Simulation summary

Fr$_2$VCl$_6$ (#139)
functional: r2SCAN+U+rVV10
effective density of states at the valence band edge at 300 K: 3.3e+20 cm⁻³
valence-band separation E$_{v1}$ − E$_{v2}$ within the VBM spin channel: 0.36 eV
energy distance to the opposite-spin VBM: 0.42 eV

Ca$_7$Cu$_{17}$O$_{24}$ (#6)
functional: r2SCAN
effective density of states at the valence band edge at 300 K: 1.6e+20 cm⁻³
valence-band separation E$_{v1}$ − E$_{v2}$ within the VBM spin channel: 0.01 eV
energy distance to the opposite-spin VBM: 0.04 eV

CeGdO$_2$S (#156)
functional: r2SCAN
effective density of states at the valence band edge at 300 K: 1.5e+21 cm⁻³
valence-band separation E$_{v1}$ − E$_{v2}$ within the VBM spin channel: 2.91 eV
energy distance to the opposite-spin VBM: 2.55 eV

V3O7 (C2/c)
functional: r2SCAN+U
effective density of states at the valence band edge at 300 K: 7.9e+20 cm⁻³
valence-band separation E$_{v1}$ − E$_{v2}$ within the VBM spin channel: 0.00 eV
energy distance to the opposite-spin VBM: 1.20 eV

K$_2$PuTiTe$_4$ (#10)
functional: r2SCAN+rVV10
effective density of states at the valence band edge at 300 K: 4.3e+18 cm⁻³
valence-band separation E$_{v1}$ − E$_{v2}$ within the VBM spin channel: 0.38 eV
energy distance to the opposite-spin VBM: 0.66 eV

Cs$_2$Cu$_3$NiF$_{10}$ (#2)
functional: r2SCAN+U
effective density of states at the valence band edge at 300 K: 4e+20 cm⁻³
valence-band separation E$_{v1}$ − E$_{v2}$ within the VBM spin channel: 0.55 eV
energy distance to the opposite-spin VBM: 0.51 eV

PmPuO$_4$ (#166)
functional: r2SCAN
effective density of states at the valence band edge at 300 K: 2.3e+20 cm⁻³
valence-band separation E$_{v1}$ − E$_{v2}$ within the VBM spin channel: 0.00 eV
energy distance to the opposite-spin VBM: 0.78 eV

LaYbO3 (Pnma)
functional: r2SCAN
effective density of states at the valence band edge at 300 K: 4.1e+19 cm⁻³
valence-band separation E$_{v1}$ − E$_{v2}$ within the VBM spin channel: 0.09 eV
energy distance to the opposite-spin VBM: 0.55 eV

LiTlNpSe$_3$ (#63)
functional: r2SCAN+rVV10
effective density of states at the valence band edge at 300 K: 1e+20 cm⁻³
valence-band separation E$_{v1}$ − E$_{v2}$ within the VBM spin channel: 0.00 eV
energy distance to the opposite-spin VBM: 0.18 eV

TlFe3(SO4)2(OH)6 (R-3m)
functional: r2SCAN+U
effective density of states at the valence band edge at 300 K: 2.6e+19 cm⁻³
valence-band separation E$_{v1}$ − E$_{v2}$ within the VBM spin channel: 0.69 eV
energy distance to the opposite-spin VBM: 0.09 eV

Pa$_2$ICl$_8$ (#12)
functional: r2SCAN+rVV10
effective density of states at the valence band edge at 300 K: 8.9e+20 cm⁻³
valence-band separation E$_{v1}$ − E$_{v2}$ within the VBM spin channel: 2.06 eV
energy distance to the opposite-spin VBM: 2.09 eV

Ni3Ge2O5(OH)4 (P31m)
functional: r2SCAN+U+rVV10
effective density of states at the valence band edge at 300 K: 2.4e+20 cm⁻³
valence-band separation E$_{v1}$ − E$_{v2}$ within the VBM spin channel: 0.00 eV
energy distance to the opposite-spin VBM: 0.94 eV

CsSrMnBr$_5$ (#15)
functional: r2SCAN+U+rVV10
effective density of states at the valence band edge at 300 K: 4.1e+19 cm⁻³
valence-band separation E$_{v1}$ − E$_{v2}$ within the VBM spin channel: 0.03 eV
energy distance to the opposite-spin VBM: 0.43 eV

TlAg6F12 (R-3)
functional: r2SCAN
effective density of states at the valence band edge at 300 K: 8.8e+20 cm⁻³
valence-band separation E$_{v1}$ − E$_{v2}$ within the VBM spin channel: 0.00 eV
energy distance to the opposite-spin VBM: 0.39 eV

Ra$_2$PuO$_2$(PO$_4$)$_2$ (#12)
functional: r2SCAN
effective density of states at the valence band edge at 300 K: 5.3e+20 cm⁻³
valence-band separation E$_{v1}$ − E$_{v2}$ within the VBM spin channel: 0.10 eV
energy distance to the opposite-spin VBM: 0.15 eV

CoMnGaO4 (P4122)
functional: r2SCAN+U
effective density of states at the valence band edge at 300 K: 1.6e+20 cm⁻³
valence-band separation E$_{v1}$ − E$_{v2}$ within the VBM spin channel: 0.22 eV
energy distance to the opposite-spin VBM: 1.49 eV

C$_{12}$H$_{16}$CoN$_6$O$_2$S$_2$ (#2)
functional: r2SCAN+rVV10
effective density of states at the valence band edge at 300 K: 8.1e+20 cm⁻³
valence-band separation E$_{v1}$ − E$_{v2}$ within the VBM spin channel: 0.08 eV
energy distance to the opposite-spin VBM: 0.39 eV

K$_2$CeCuF$_8$ (#2)
functional: r2SCAN
effective density of states at the valence band edge at 300 K: 7.4e+20 cm⁻³
valence-band separation E$_{v1}$ − E$_{v2}$ within the VBM spin channel: 0.22 eV
energy distance to the opposite-spin VBM: 0.04 eV

Fr$_2$FeS$_2$ (#72)
functional: r2SCAN+rVV10
effective density of states at the valence band edge at 300 K: 5.9e+20 cm⁻³
valence-band separation E$_{v1}$ − E$_{v2}$ within the VBM spin channel: 0.00 eV
energy distance to the opposite-spin VBM: 0.50 eV

Cs$_2$LiTiCl$_6$ (#71)
functional: r2SCAN+U+rVV10
effective density of states at the valence band edge at 300 K: 9.5e+19 cm⁻³
valence-band separation E$_{v1}$ − E$_{v2}$ within the VBM spin channel: 1.57 eV
energy distance to the opposite-spin VBM: 1.56 eV

Li3IrF7 (Cm)
functional: r2SCAN
effective density of states at the valence band edge at 300 K: 7.8e+20 cm⁻³
valence-band separation E$_{v1}$ − E$_{v2}$ within the VBM spin channel: 0.04 eV
energy distance to the opposite-spin VBM: 0.31 eV

Ba3Eu2Si2N6 (C2/c)
functional: r2SCAN
effective density of states at the valence band edge at 300 K: 2.5e+20 cm⁻³
valence-band separation E$_{v1}$ − E$_{v2}$ within the VBM spin channel: 0.00 eV
energy distance to the opposite-spin VBM: 1.78 eV